First-principles data

When Y3NiBi3 intermetallic (No. 119) is calculated with DFT-r2SCAN, the shear modulus G is 38 GPa and the Young's modulus is 95 GPa.

When CuAlGe2N4 (No. 7) is calculated with DFT-r2SCAN, the shear modulus G is 105 GPa and the Young's modulus is 266 GPa.

We ran r2SCAN+rVV10 on Th(TeO3)2 (No. 14) and found that its shear modulus G is 29 GPa and its Young's modulus is 73 GPa.

When Zr2Be17 intermetallic (No. 166) is calculated with DFT-r2SCAN, the shear modulus G is 151 GPa and the Young's modulus is 327 GPa. As measured, Zr2Be17 (R-3m) has a Young's modulus of 310 GPa (266 K).

We ran r2SCAN+U on Mg2CrSbO6 (No. 11) and found that its shear modulus G is 101 GPa, its Young's modulus is 256 GPa, its Poisson ratio is 0.27, its density is 5.20 g/cm^3, its bulk modulus (K) is 185 GPa and its universal anisotropic index is 0.11.

We ran DFT-r2SCAN on scandium telluride (Sc7Te) (No. 63) and found that its shear modulus G is 37.9 GPa, its Young's modulus is 94.4 GPa, its Poisson ratio is 0.24, its density is 3.76 g/cm^3, its bulk modulus (K) is 61.3 GPa and its universal anisotropic index is 0.20.

We ran DFT-r2SCAN on indium zirconium sulfide (InZr2S4) (No. 10) and found that its shear modulus G is 19 GPa and its Young's modulus is 47 GPa.

We ran DFT-r2SCAN on HfMoAs4 (Cm) and found that its shear modulus G is 90.6 GPa, its Young's modulus is 220 GPa, its Poisson ratio is 0.21, its density is 8.66 g/cm^3, its bulk modulus (K) is 127 GPa and its universal anisotropic index is 0.30.

We ran DFT-r2SCAN on Y5TaRu6 intermetallic (No. 71) and found that its shear modulus G is 60.4 GPa, its Young's modulus is 158 GPa, its Poisson ratio is 0.31, its density is 9.07 g/cm^3, its bulk modulus (K) is 135 GPa and its universal anisotropic index is 0.40.

We ran DFT-r2SCAN on magnesium zinc selenide (MgZn3Se4) (No. 31) and found that its shear modulus G is 25 GPa and its Young's modulus is 66 GPa.

When C12H8AgN3O3S (No. 2) is calculated with r2SCAN+rVV10, the shear modulus G is 4.6 GPa, the Young's modulus is 12.6 GPa, the Poisson ratio is 0.38, the density is 2.19 g/cm^3, the bulk modulus (K) is 15.6 GPa and the universal anisotropic index is 8.2.

When La4PS3 (No. 139) is calculated with r2SCAN+rVV10, the shear modulus G is 47 GPa and the Young's modulus is 119 GPa.

When PrRhIn intermetallic (No. 189) is calculated with DFT-r2SCAN, the shear modulus G is 31.7 GPa, the Young's modulus is 85.7 GPa, the Poisson ratio is 0.35, the density is 8.72 g/cm^3, the bulk modulus (K) is 95.9 GPa and the universal anisotropic index is 0.44.

We ran r2SCAN+rVV10 on Ba2PdAuBi2 intermetallic (No. 187) and found that its shear modulus G is 22.1 GPa, its Young's modulus is 57.7 GPa, its Poisson ratio is 0.30, its density is 8.64 g/cm^3, its bulk modulus (K) is 45.7 GPa and its universal anisotropic index is 0.46.

We ran DFT-r2SCAN on calcium platinum zinc silicide (CaPtZnSi2) (No. 119) and found that its shear modulus G is 54.9 GPa, its Young's modulus is 142 GPa, its Poisson ratio is 0.29, its density is 6.88 g/cm^3, its bulk modulus (K) is 110 GPa and its universal anisotropic index is 0.32.

When FeZn5 intermetallic (No. 65) is calculated with DFT-r2SCAN, the shear modulus G is 58.6 GPa, the Young's modulus is 149 GPa, the Poisson ratio is 0.27, the density is 7.91 g/cm^3, the bulk modulus (K) is 109 GPa and the universal anisotropic index is 0.40.

We ran DFT-r2SCAN on strontium copper phosphide (SrCu3P2) (No. 12) and found that its shear modulus G is 47.1 GPa, its Young's modulus is 115 GPa, its Poisson ratio is 0.22 and its density is 5.86 g/cm^3.

We ran DFT-r2SCAN on potassium lithium vanadium oxide (K2LiVO4) (No. 12) and found that its shear modulus G is 15 GPa and its Young's modulus is 40 GPa.

We ran DFT-r2SCAN on iron platinum nitride (Fe3PtN) (No. 221) and found that its shear modulus G is 72.9 GPa, its Young's modulus is 197 GPa, its Poisson ratio is 0.35, its density is 11 g/cm^3, its bulk modulus (K) is 218 GPa and its universal anisotropic index is 0.08.

We ran r2SCAN+U on Ag2CuRuO4 (P2/m) and found that its shear modulus G is 28 GPa and its Young's modulus is 79 GPa.

When hafnium zirconium gallium antimonide (Hf3Zr3GaSb2) (No. 189) is calculated with DFT-r2SCAN, the shear modulus G is 67.3 GPa, the Young's modulus is 171 GPa, the Poisson ratio is 0.27, the density is 9.62 g/cm^3, the bulk modulus (K) is 122 GPa and the universal anisotropic index is 0.16.

When Fe3Pd4Cu (P4/mmm) is calculated with DFT-r2SCAN, the shear modulus G is 65.3 GPa, the Young's modulus is 174 GPa, the Poisson ratio is 0.34, the density is 10 g/cm^3, the bulk modulus (K) is 177 GPa and the universal anisotropic index is 0.86.

We ran DFT-r2SCAN on scandium tin phosphide (Sc2SnP) (No. 63) and found that its shear modulus G is 49.9 GPa, its Young's modulus is 125 GPa, its Poisson ratio is 0.25, its density is 4.63 g/cm^3, its bulk modulus (K) is 84.4 GPa and its universal anisotropic index is 0.64.

We ran DFT-r2SCAN on NbRuB2 (Pnma) and found that its shear modulus G is 114 GPa and its Young's modulus is 300 GPa.